{"formula": "Sn2Cu", "sg": "Pnnm", "xc": "PBEsol", "lowest ω_opt(Γ) (< 0 if imaginary) [cm-1]": 49.93}
{"formula": "Pd15Ca2Sr2", "sg": "R-3m", "xc": "r2SCAN", "Sr 4d contribution to N(E_F) in states per eV per Sr atom": 0.16, "Ca 3d contribution to N(E_F) in states per eV per Ca atom": 0.11, "Pd 4d contribution to N(E_F) in states per eV per Pd atom": 0.99}